DFT results

Q: What does DFT-PBE give for Cs1 Hg1 [P-1]?
A: The conventional cell volume is 421.6 Å³ and the number of atoms in the cell is 8.

Q: What does DFT (LDA) give for Ge5SSe3Te [R3m]?
A: The cell volume V (hexagonal axes) is 654.1 Å³ and the number of formula units Z is 3.

Task: estimate the SevenNet-l3i5 (machine-learned potential) result for Al1 Ga2 Ti1 [I-4m2].
Answer: volume of the conventional unit cell 127.7 Å³ and number of formula units Z 2

Task: estimate the DFT (LDA) result for cubic vanadium mononitride.
Answer: cell volume (Z = 4) 66.16 Å³

Task: estimate the DFT-r2SCAN result for Sc2MnAlC [C2/m].
Answer: unit cell volume (Z = 2) 152.9 Å³

Task: estimate the DFT-PBEsol result for Ge3 Hf3 Ti2 [P6_3/mcm].
Answer: unit cell volume (16 atoms) 275.0 Å³ and volume per atom 17.19 Å³

Task: estimate the r2SCAN+rVV10 result for O5 Ru1 V1 [P2/c].
Answer: volume of the unit cell (Z = 4) 286.7 Å³ and volume per atom 10.24 Å³

Task: estimate the DFT-HSE06 result for Mo1 N2 Ru1 Ti2 [Imm2].
Answer: cell volume (12 atoms) 136.5 Å³

Task: estimate the DFT-PBEsol result for fluorite-type CoSi2 [Fm-3m].
Answer: unit cell volume 149.9 Å³, number of formula units Z 4 and volume per atom 12.49 Å³

Task: estimate the rev-vdW-DF2 result for tungsten diselenide (WSe2) [P2_1/m].
Answer: volume of the unit cell 130.2 Å³, number of atoms in the cell 6 and volume per atom 21.69 Å³

Q: What does DFT-PBEsol give for Ba5 S1 Se4 [Immm]?
A: The unit cell volume is 688.4 Å³ and the number of formula units Z is 2.

Task: estimate the PBE+D3(BJ) result for MgHg3S4 [Amm2].
Answer: volume of the unit cell 400.7 Å³, number of formula units Z 2 and volume per atom 25.04 Å³

Q: What does DFT-r2SCAN give for Cd1 Cu4 Er1 [F-43m]?
A: The cell volume is 359.0 Å³ and the number of formula units Z is 4.

Q: What does DFT-r2SCAN give for As6 Mn1 Ru1 [C2/m]?
A: The cell volume (32 atoms) is 628.5 Å³.

Q: What does DFT-r2SCAN give for MnNi5Te [P4/mmm]?
A: The conventional cell volume (7 atoms) is 92.61 Å³.

Task: estimate the DFT-r2SCAN result for Au2 Cd3 Ir1 [P4/mmm].
Answer: cell volume V 107.8 Å³, number of formula units Z 1 and volume per atom 17.97 Å³